Simulation summary

Compound, Space group, System, Theory, Result
GaRhTi2, Cmmm, -, r2SCAN, absorption of a small sphere in water (400 to 700 nm) 14 μm²/μm³; absorption of a small sphere in water (700 to 1350 nm) 5.1 μm²/μm³
GaRu5Ge4, P4/mmm, -, r2SCAN, resistivity times mean free path along worst axis 17.1 ×10⁻¹⁶ Ω m²
PdBa2O3, Immm, "(001) face, thickness t = 13.2 Å", r2SCAN, calculated band gap 0.38 eV
PrSO5H, P21/c, absolute temperature 300 K, r2SCAN, lattice thermal conductivity (a) 2.8 W/(m K); lattice thermal conductivity (b) 2.0 W/(m K); lattice thermal conductivity (c) 2.2 W/(m K)
MgAu2In2, Pmmn, -, r2SCAN, states at Fermi level with spin-orbit coupling 0.27 per eV per atom
TiSrN2, P4/nmm, Eu replacing Sr, r2SCAN with HSE06 band edges, zero phonon line (hole capture at charge 0) 1.21 eV; relaxation energy (hole capture at charge 0) 0.28 eV; emission peak if radiative (hole capture at charge 0) 0.92 eV
Nb2Ta2Ti3, C2/m, -, r2SCAN, states at Fermi level with spin-orbit coupling 1.25 per eV per atom; cohesive energy with spin-orbit coupling 5.91 eV/atom
Al6Pd, Cmcm, -, r2SCAN, unscreened plasma energy of free electrons 6.63 eV; least unscreened plasma energy over polarisations 5.43 eV; lowest plasmon 16.35 eV; plasmonic quality −ε1/ε2 at 633 nm 1.1; sunlight absorbed by an opaque piece 18 %; daylight through a 10 nm film 12 %